Simulation summary

[AMSET without the carriers' screening of phonons (r2SCAN's bands fitted to HSE06's, with spin-orbit coupling)] cubic Tl₂Ni₂O₇ [Fd-3m], temperature: 900, bands: hse06, carriers: electrons, doping: 19: Seebeck coefficient calculated with AMSET at 900 K and an electron concentration of 10¹⁹ cm⁻³ = -727 uV/K